Computed values

YMgSeS (Pmmn), no spin by r2SCAN → formation energy per atom -1.79 eV/atom
Cd3ZnS3Se (Pm) by r2SCAN → computed band gap 1.48 eV
AgBi2O4 (P4/ncc), calculated at 600 K by r2SCAN → median mean free path (MFP) of heat-conducting phonons 16 nm, median group velocity vg of the heat carriers 1.6 km/s, median relaxation time τ of the heat carriers 9.4 ps
AgSb2Cl12 (P-1) by HSE06+D3(BJ) → formation energy per atom -0.69 eV/atom
Cs2SrMgSb2 (Ibam) by r2SCAN+rVV10 → energy above the hull (EAH) 23 meV/atom, cohesive energy 2.68 eV/atom, crystal density 4.16 g cm⁻³, energy of formation including the spin-orbit interaction -0.858 eV/atom
V4O5 (I4/m) by r2SCAN → computed minimum direct band gap 0.50 eV
Ba2AsSe4 (P21/m) by r2SCAN+rVV10 → unscreened plasma frequency 1.40 eV, square root of the mean-square Fermi velocity 2.52 ×10⁵ m/s, product of resistivity and mean free path 67.9 ×10⁻¹⁶ Ω m², ħω_p,min 0.53 eV, maximum Drude plasma frequency 1.75 eV, product of resistivity and electron mean free path along the most favourable axis 44.3 ×10⁻¹⁶ Ω m²
Ti3InC (Cmcm) by r2SCAN → CIELAB lightness 75, a* (CIELAB colour) -2, CIELAB b* 4, colour coordinate C* (CIELAB) 5
Tl3Bi2TiTe6 (C2/m) by r2SCAN+rVV10 → formation energy per atom -0.44 eV/atom
Na5ErMo4O16 (I41/a) by r2SCAN → heat capacity per unit mass at constant volume and 298 K 0.540 J/g·K
InGa2Al3N6 (P3m1), -1.5% biaxial strain in the (0001) plane by PBEsol+D3(BJ) → computed minimum direct energy gap 1.049 eV
Cu2Mo2O7 (P-1) by r2SCAN → atomic volume 12.2 Å³/atom
C14H20Cl2N2Na2O7S2 (C2) by r2SCAN+rVV10 → hole effective mass at 4° from the a axis 48 m0
NpRh3 (Pm-3m) by r2SCAN → CIELAB lightness 80, a* (CIELAB colour) 2, CIELAB b* 13, colour coordinate C* (CIELAB) 13
Ba4ZrO6 (R-3c) by r2SCAN → minimum Zr–O interatomic distance 2.14 Å, minimum Ba–O interatomic distance 2.64 Å
SrInSn (P-6m2) by r2SCAN → N(EF) 0.39 per eV per atom
Li3NbO4 (lithium orthoniobate) (P2/c), magnesium replacing lithium, Wyckoff position 2e (0, 0.63, 0.25), at the chemical potential limit most favorable to the defect by r2SCAN with HSE06 band edges → defect formation enthalpy with the Fermi energy at midgap -1.07 eV
InPuCl4 (C2/c) by r2SCAN+rVV10 → ΔE to next VB (same spin) 0.00 eV, energy offset to the valence-band maximum of the other spin channel 0.75 eV
C6H12N2S4 (P-1), at 2 GPa by HISS (remark: doubtful) → harmonic mean of the directional hole effective masses 1.489 m0
orthorhombic CaZrO3 (Pnma), Ca on Zr's site by DD-RSH-CAM (remark: further charges may be stable) → trap level Et − Ev (4+/3+) 1.14 eV, trap depth Ec − Et (4+/3+) 5.88 eV, trap level Et − Ev (3+/2+) 1.77 eV, trap depth Ec − Et (3+/2+) 5.25 eV, trap level Et − Ev (2+/1-) 1.98 eV, trap depth Ec − Et (2+/1-) 5.04 eV
24R-silicon carbide (R3m), interstitial hydrogen, growth conditions giving the lowest defect formation energy by r2SCAN with HSE06 band edges → formation energy (charge +1, Fermi level at VBM) 1.27 eV, formation energy (charge 0, Fermi level at VBM) 3.74 eV, formation energy (charge -1, Fermi level at VBM) 5.02 eV
YAg5Al2 (Immm) by r2SCAN → Y 4d orbital occupancy per atom 2.1, occupied Y 4d band center relative to the Fermi level -1.98 eV, Ag 4d orbital occupancy per atom 9.8, occupied Ag 4d band center relative to the Fermi level -5.23 eV, Al 3p orbital occupancy per atom 2.6, occupied Al 3p band center relative to the Fermi level -2.97 eV
Pm-3m HoHg(110) on R-3m Bi2Te2S(0001) by r2SCAN+rVV10 → minimum interfacial distance 2.80 Å
Cu3VSe4(110) (P-43m)/Dy2O3(110) (Ia-3) by r2SCAN+rVV10 → W_sep 1.06 J/m², minimum interfacial distance 1.85 Å, interface dipole potential step ΔV 1.50 eV
Sr2Pd3Ge (R-3m), (0001) surface, ending in half a plane of Ge over Sr by r2SCAN → isotropic part of the surface stress tensor (positive for tension) 2.5 N/m
MgPd2Sn2 (Pmmn) by r2SCAN → atomic volume 19.7 Å³/atom
In3CrO6 (P21/c) by HSE06 → computed minimum direct band gap 2.50 eV
Y2ScAlO6 (P21/c), hole transport by HSE06 + SOC → S (900 K, doping 1e+18 cm⁻³) 806 μV/K, S (900 K, doping 1e+19 cm⁻³) 608 μV/K, S (900 K, doping 1e+20 cm⁻³) 411 μV/K, S (900 K, doping 1e+21 cm⁻³) 226 μV/K
cristobalite-type boron phosphate (I-4), at 4 GPa by HSE03 → computed minimum direct energy gap 9.906 eV
MgRuSbO6 (P42nm), calculated at 600 K by r2SCAN → median mean free path (MFP) of heat-conducting phonons 39 nm, median group velocity vg of the heat carriers 3.9 km/s, median relaxation time τ of the heat carriers 9.4 ps
HgGeSe (P3m1), hole transport by HSE06 + SOC → largest ratio of power factor to scattering time at 300 K 8.4 ×10¹⁰ W/(m K² s), largest ratio of power factor to scattering time at 600 K 21 ×10¹⁰ W/(m K² s), largest ratio of power factor to scattering time at 900 K 32 ×10¹⁰ W/(m K² s)
GeInSbSe (P3m1) by r2SCAN+D3(BJ) → min. optical phonon freq. at Γ (imag. as negative) 41.27 cm-1